{"compound": "As₃Ga₅PSb", "space_group": "R3m", "method": "r2SCAN", "lowest zone-centre optic mode frequency (negative when imaginary) [1/cm]": 40.64}
{"compound": "Ba₂HfO₄", "space_group": "I4/mmm", "method": "r2SCAN", "lowest zone-centre optic mode frequency (negative when imaginary) [1/cm]": 86.25}